Compound & Symmetry & Functional & Remark & Unit cell volume (hexagonal axes, 9 atoms) [Å³] \\
\hline
CaAl2 & R-3m, rhombohedral & TM & doubtful: it relaxed to a cell whose proportions differ from the given one's by over 8% & 208.3 \\